| Compound | Space group | Functional | Result |
|---|---|---|---|
| CdAlSbSe | Pca2₁, orthorhombic | r²SCAN+rVV10 | unit cell volume 912.6 Å³; number of formula units Z 8 |
| zinc gallium titanium nitride (ZnGa₅TiN₇) | P1, triclinic | DFT (r2SCAN) | cell volume V 161.7 Å³; number of atoms in the cell 14 |